Computed values

| Formula | Symmetry | Method | R at λ = 450 nm [%] | R at λ = 550 nm [%] | R at λ = 633 nm [%] | R at λ = 650 nm [%] |
|---|---|---|---|---|---|---|
| Sc3HfTi2N6 | C2/m, #12 | DFT-r2SCAN | 17 | 14 | 44 | 53 |
| BaSrCa2Ni | P4/mmm, #123 | DFT-r2SCAN | 53 | 59 | 58 | 58 |
| ScPd6Tl | P4/mmm, #123 | DFT-r2SCAN | 63 | 57 | 57 | 58 |
| Ba2Au6GeSi | C2/m, #12 | DFT-r2SCAN | 51 | 54 | 59 | 59 |
| Ca2Pt4Zn3Ga | P-4m2, #115 | DFT-r2SCAN | 56 | 65 | 66 | 67 |
| Y3Pd4P4 | Immm | DFT-r2SCAN | 40 | 43 | 41 | 41 |
| Ti2Pd9Au | P4/mmm, #123 | DFT-r2SCAN | 63 | 65 | 66 | 66 |
| Ti2TaZn | P4/mmm | DFT-r2SCAN | 51 | 52 | 53 | 53 |
| Zr3NiRh2 | Cmmm, #65 | DFT-r2SCAN | 40 | 39 | 50 | 53 |
| DySe2 | P4/nmm, #129 | DFT-r2SCAN | 17 | 28 | 50 | 53 |
| Sc6RuP2 | P-62m, #189 | DFT-r2SCAN | 42 | 36 | 45 | 48 |
| Co2VSi | P4/mmm, #123 | DFT-r2SCAN | 57 | 55 | 51 | 51 |
| Ag2TeO4 | C2/m, #12 | DFT-r2SCAN | 19 | 18 | 20 | 19 |
| Sr2Ir2In3 | C2/m, #12 | DFT-r2SCAN | 45 | 43 | 50 | 52 |
| ScRh6As4 | P-6m2, #187 | DFT-r2SCAN | 49 | 50 | 50 | 49 |
| MgRuSb | P4/nmm, #129 | DFT-r2SCAN | 39 | 37 | 41 | 42 |
| Ca2As | Fm-3m, #225 | r2SCAN+rVV10 | 21 | 18 | 20 | 21 |
| SrCa2Rh | Cmcm, #63 | DFT-r2SCAN | 51 | 53 | 56 | 56 |
| Sr4CaMg2 | R-3m, #166 | DFT-r2SCAN | 52 | 61 | 70 | 70 |
| V13Mo3 | Amm2, #38 | DFT-r2SCAN | 53 | 57 | 58 | 59 |
| Sr3Pt2Al9 | Immm, #71 | DFT-r2SCAN | 54 | 53 | 54 | 55 |
| Y3Cu2In4 | C2/m, #12 | DFT-r2SCAN | 44 | 46 | 50 | 52 |
| In4Sn5 | C2/m, #12 | DFT-r2SCAN | 87 | 86 | 82 | 81 |
| SrMg9In3 | C2/m | DFT-r2SCAN | 79 | 79 | 78 | 78 |